Nb₂Ca₃O₈ (R-3m); DFT-PBEsol; cell volume V (hexagonal axes, Z = 3) 555.3 Å³
Cu₂USi₂ (I4/mmm); DFT-r2SCAN; cell volume V (10 atoms) 158.2 Å³
Ni₆Zr₂HfSc₃ (C2/m); DFT-PBEsol; cell volume V 372.3 Å³; number of formula units Z 2
Pd₃Ca₂ (Cmce); DFT-PBEsol; cell volume V (20 atoms) 412.0 Å³
Cu₄SrAs₂ (R-3m); DFT-r2SCAN; cell volume V (hexagonal axes, 21 atoms) 353.4 Å³
ZrHf2Se3S3 (Cm); r2SCAN+D3(BJ); cell volume V 430.7 Å³; number of formula units Z 2
rock salt NaCl; DFT (LDA); cell volume V 165.1 Å³; number of atoms in the cell 8
MnRh2IrO8 (Cmmm); r2SCAN+U; cell volume V (24 atoms) 244.6 Å³; volume per atom 10.19 Å³